Computed values

crystal & symmetry & method & result \\
\hline
YAuSnS$_3$ & Pnma, no. 62 & r2SCAN & zz component of the Y electric-field-gradient tensor in its principal axis system 5.73 ×10²¹ V/m²; EFG asymmetry (Y) 0.16; zz component of the Sn electric-field-gradient tensor in its principal axis system 12.7 ×10²¹ V/m²; EFG asymmetry (Sn) 0.53 \\
SrIrPt & Imma & r2SCAN & zz component of the Sr electric-field-gradient tensor in its principal axis system -1.28 ×10²¹ V/m²; EFG asymmetry (Sr) 0.19; absolute value of the nuclear quadrupole coupling constant of strontium 9.47 MHz; frequency of the uppermost Sr NQR line 1.57 MHz \\